formula  symmetry  theory  result
AuCoTe$_{4}$  P2/m, #10  r²SCAN+rVV10  states at Fermi level with spin-orbit coupling 0.27 per eV per atom
HfPdPtAl  F-43m  DFT (r2SCAN)  states at Fermi level with spin-orbit coupling 0.49 per eV per atom
Os$_{4}$Sm$_{3}$Ge$_{13}$  Pm$\bar{3}$n, #223  DFT (r2SCAN)  states at Fermi level with spin-orbit coupling 0.43 per eV per atom
InPbAg$_{2}$Cl$_{8}$  P2/m, #10  r²SCAN+rVV10  states at Fermi level with spin-orbit coupling 0.29 per eV per atom
Pt3Ga2Bi  Cmcm  DFT (r2SCAN)  states at Fermi level with spin-orbit coupling 0.39 per eV per atom
CoCr$_{3}$Ta$_{2}$  R$\bar{3}$m, #166  DFT (r2SCAN)  states at Fermi level with spin-orbit coupling 0.75 per eV per atom; cohesive energy with spin-orbit coupling 5.00 eV/atom
Ir$_{2}$RuTi  P4/mmm, #123  DFT (r2SCAN)  states at Fermi level with spin-orbit coupling 0.95 per eV per atom; cohesive energy with spin-orbit coupling 6.49 eV/atom
CuRhSrSb$_{2}$  P4/nmm, #129  DFT (r2SCAN)  states at Fermi level with spin-orbit coupling 0.42 per eV per atom
La$_{3}$SbN  Cmmm, #65  r²SCAN+rVV10  states at Fermi level with spin-orbit coupling 0.60 per eV per atom
Sn$_{5}$La$_{4}$Si$_{2}$  P2/m, #10  DFT (r2SCAN)  states at Fermi level with spin-orbit coupling 0.37 per eV per atom
NiHf$_{6}$As$_{2}$  P$\bar{6}$2m, #189  DFT (r2SCAN)  states at Fermi level with spin-orbit coupling 0.58 per eV per atom
CsAuGa2  Cmcm  DFT (r2SCAN)  states at Fermi level with spin-orbit coupling 0.47 per eV per atom
PtTe  R$\bar{3}$m, #166  r²SCAN+rVV10  states at Fermi level with spin-orbit coupling 0.50 per eV per atom
AlGaNi$_{4}$Hf$_{2}$  P$\bar{3}$m1, #164  DFT (r2SCAN)  states at Fermi level with spin-orbit coupling 0.60 per eV per atom
SnPd$_{2}$Te$_{3}$  P$\bar{3}$m1, #164  r²SCAN+rVV10  states at Fermi level with spin-orbit coupling 0.58 per eV per atom
Zn$_{3}$PtSc  Pm$\bar{3}$m, #221  DFT (r2SCAN)  states at Fermi level with spin-orbit coupling 0.50 per eV per atom; cohesive energy with spin-orbit coupling 3.33 eV/atom
Zn$_{2}$Hf$_{8}$C$_{3}$N$_{3}$  P$\bar{3}$m1, #164  DFT (r2SCAN)  states at Fermi level with spin-orbit coupling 0.29 per eV per atom; cohesive energy with spin-orbit coupling 6.68 eV/atom
Zr4C2Sb  Cmcm  DFT (r2SCAN)  states at Fermi level with spin-orbit coupling 0.29 per eV per atom
InHfTe2  R3m  r²SCAN+rVV10  states at Fermi level with spin-orbit coupling 0.44 per eV per atom
Au$_{2}$MgCa  R$\bar{3}$m, #166  DFT (r2SCAN)  states at Fermi level with spin-orbit coupling 0.44 per eV per atom
SnIrRhHf  F$\bar{4}$3m, #216  DFT (r2SCAN)  states at Fermi level with spin-orbit coupling 0.37 per eV per atom
CuIr$_{3}$  C2/m, #12  DFT (r2SCAN)  states at Fermi level with spin-orbit coupling 0.73 per eV per atom; cohesive energy with spin-orbit coupling 5.72 eV/atom
AuBaGe  P6$_{3}$/mmc, #194  DFT (r2SCAN)  states at Fermi level with spin-orbit coupling 0.77 per eV per atom
PtNi$_{3}$  Imm2, #44  DFT (r2SCAN)  states at Fermi level with spin-orbit coupling 1.06 per eV per atom; cohesive energy with spin-orbit coupling 4.73 eV/atom